Simulation summary

r2SCAN meta-GGA predicts that barium tantalum oxide (Ba2TaO5) (No. 2) has a unit cell volume (Z = 10) of 1234 Å³.

DFT (PBEsol) gives CuCo2Al3 (I4/mmm) a unit cell volume of 282.3 Å³, a number of atoms in the cell of 24 and a volume per atom of 11.76 Å³.

PET-MAD-S 1.6 (machine-learned potential) gives strontium calcium zinc phosphide (SrCa3Zn2P4) (No. 38) a unit cell volume of 535.8 Å³ and a number of atoms in the cell of 20.

DFT (PBEsol) predicts that Mn3AsCl2Br (No. 6) has a unit cell volume (Z = 1) of 191.4 Å³.

r2SCAN meta-GGA predicts that titanium niobium carbide (Ti2NbC) (No. 12) has a unit cell volume of 114.3 Å³ and a number of formula units Z of 2.

r2SCAN meta-GGA gives barium palladium arsenide (BaPd4As4) (No. 87) a unit cell volume (18 atoms) of 403.2 Å³.

r2SCAN+rVV10 predicts that Fr2TlCuI6 (Fm-3m) has a unit cell volume (Z = 4) of 1606 Å³.

DFT (PBEsol) predicts that PdYGeSi (No. 63) has a unit cell volume of 292.4 Å³ and a number of formula units Z of 4.

DFT (PBE) predicts that Ga4Al3Zn intermetallic (No. 8) has a unit cell volume (Z = 2) of 314.3 Å³ and a volume per atom of 19.64 Å³.

r2SCAN+rVV10 predicts that MgCaP2Se6 (No. 146) has a unit cell volume (hexagonal axes, Z = 3) of 762.2 Å³.

r2SCAN meta-GGA predicts that lutetium copper oxide (LuCuO2) (No. 194) has a unit cell volume (Z = 2) of 116.8 Å³ and a volume per atom of 14.60 Å³.

WC gives Ga3AlP3As (Cm) a unit cell volume of 338.2 Å³ and a number of atoms in the cell of 16.

r2SCAN meta-GGA gives AcLiOS (No. 129) a unit cell volume (Z = 2) of 151.9 Å³.

DFT (PBE) predicts that GaAl2In3P5As (No. 1) has a unit cell volume of 286.8 Å³ and a number of formula units Z of 1.

r2SCAN meta-GGA predicts that FePd6Ag3 intermetallic (No. 11) has a unit cell volume (Z = 2) of 308.0 Å³ and a volume per atom of 15.40 Å³.

DFT (PBEsol) predicts that Ba2Al4Si3Ge (P-4m2) has a unit cell volume of 215.8 Å³, a number of formula units Z of 1 and a volume per atom of 21.58 Å³.